DFT results

Task: estimate the r²SCAN+rVV10 result for CaGeTe$_2$ [R$\bar{3}$m, No. 166].
Answer: cell volume (hexagonal axes, 12 atoms) 353.4 Å³ and volume per atom 29.45 Å³

Task: estimate the PBEsol result for α-quartz silicon(IV) oxide.
Answer: cell volume (9 atoms) 116.1 Å³

Q: What does HSE06 give for CsLaP$_4$O$_{12}$ [P2$_1$, No. 4]?
A: The cell volume (36 atoms) is 596.5 Å³ and the volume per atom is 16.57 Å³.

Task: estimate the r2SCAN result for GaZr$_2$MoN$_5$ [P2$_1$/c, No. 14].
Answer: cell volume 879.1 Å³, number of atoms in the cell 72 and volume per atom 12.21 Å³